a learned potential run on amorphous Si52Al48 oxynitride with 22% N finished: density = 2.709 g/cm³, number density = 80.749 atoms/nm³, mean coordination of the cations = 4.139
r2SCAN with HSE06 band edges run on 4H-AlN, Al_N, 2a site at x = 0, y = 0, z = 0.31, growth conditions giving the lowest defect formation energy (remark: further charges may be stable) finished: formation energy with Fermi level at valence band top (charge +2) = 1.89 eV, formation energy with Fermi level at valence band top (charge +1) = 5.23 eV, formation energy with Fermi level at valence band top (charge 0) = 9.03 eV, formation energy with Fermi level at valence band top (charge -1) = 13.00 eV, formation energy with Fermi level at valence band top (charge -2) = 17.81 eV